{"formula": "SnFe₂Si", "sg": "Immm", "xc": "AM05", "volume of the conventional unit cell (8 atoms) [Å³]": 99.34}
{"formula": "InBSeF4", "sg": "F-43m", "xc": "DFT-r2SCAN", "unit cell volume (28 atoms) [Å³]": 377.1}
{"formula": "CdSr₂GeN", "sg": "P2₁/m", "xc": "PET-MAD-S 1.6 (machine-learned potential)", "volume of the unit cell [Å³]": 250.4, "number of atoms in the cell": 10, "volume per atom [Å³]": 25.04}
{"formula": "silver tetraiodozincate (Ag₂ZnI₄)", "sg": "P4̄2m", "xc": "DFT-PBEsol", "volume of the conventional unit cell (Z = 1) [Å³]": 240.8}
{"formula": "CV2", "sg": "P-3m1", "xc": "AM05", "conventional cell volume (3 atoms) [Å³]": 31.82}
{"formula": "Zr3CN2", "sg": "P-3m1", "xc": "DFT-PBEsol", "volume of the conventional unit cell [Å³]": 72.86, "number of atoms in the cell": 6, "volume per atom [Å³]": 12.14}
{"formula": "Mo₆W", "sg": "C2/m", "xc": "PET-OMat-S (machine-learned potential)", "unit cell volume (14 atoms) [Å³]": 221.8, "volume per atom [Å³]": 15.85}
{"formula": "Au2GaS3", "sg": "Cc", "xc": "DFT-PBEsol", "cell volume (24 atoms) [Å³]": 501.3, "volume per atom [Å³]": 20.89}
{"formula": "PbCaCl₄", "sg": "C2/m", "xc": "HSE06+D3", "cell volume V [Å³]": 341.6, "number of atoms in the cell": 12}
{"formula": "MoWGe₄", "sg": "Cmmm", "xc": "DFT-PBEsol", "unit cell volume (12 atoms) [Å³]": 178.5, "volume per atom [Å³]": 14.87}
{"formula": "GaInN₂", "sg": "P3m1", "xc": "BLYP+D3", "cell volume (4 atoms) [Å³]": 56.75, "volume per atom [Å³]": 14.19}
{"formula": "Tm₂SmRb₃Te₆", "sg": "C2/m", "xc": "r2SCAN+rVV10", "cell volume [Å³]": 876.0, "number of atoms in the cell": 24, "volume per atom [Å³]": 36.50}
{"formula": "ThCo2B6", "sg": "Immm", "xc": "DFT-r2SCAN", "unit cell volume [Å³]": 165.1, "number of atoms in the cell": 18, "volume per atom [Å³]": 9.170}
{"formula": "Mg₅S₂SeTe₂", "sg": "Cm", "xc": "DFT-HSE06", "unit-cell volume [Å³]": 546.6, "number of atoms in the cell": 20}
{"formula": "ZnPd₅As", "sg": "P4/mmm", "xc": "AM05", "cell volume (7 atoms) [Å³]": 105.1}
{"formula": "Tl₄CsI₅", "sg": "Immm", "xc": "DFT-PBEsol", "volume of the conventional unit cell [Å³]": 868.0, "number of formula units Z": 2}
{"formula": "Ca2Ir2Al", "sg": "C2/c", "xc": "DFT-r2SCAN", "volume of the conventional unit cell (20 atoms) [Å³]": 416.0, "volume per atom [Å³]": 20.80}
{"formula": "PtNiAuGa", "sg": "P4mm", "xc": "DFT-PBEsol", "unit-cell volume [Å³]": 55.84, "number of atoms in the cell": 4}
{"formula": "AlNaTe₂", "sg": "I4̄2d", "xc": "r2SCAN+rVV10", "unit cell volume (Z = 4) [Å³]": 527.2, "volume per atom [Å³]": 32.95}
{"formula": "C15 Ir₂Sr", "xc": "DFT-PBEsol", "volume of the unit cell (24 atoms) [Å³]": 446.0, "volume per atom [Å³]": 18.58}
{"formula": "LaGaAl", "sg": "I41md", "xc": "DFT-r2SCAN", "conventional cell volume (Z = 4) [Å³]": 294.7}
{"formula": "In₄Rh₅Ta", "sg": "P4/mmm", "xc": "DFT-r2SCAN", "conventional cell volume (Z = 1) [Å³]": 163.7, "volume per atom [Å³]": 16.37}
{"formula": "ZnPd₆FeMn₂", "sg": "I4̄m2", "xc": "DFT-r2SCAN", "volume of the unit cell [Å³]": 579.6, "number of formula units Z": 4}
{"formula": "Mg2SnSiN4", "sg": "I-42m", "xc": "TPSS", "unit cell volume (16 atoms) [Å³]": 196.2}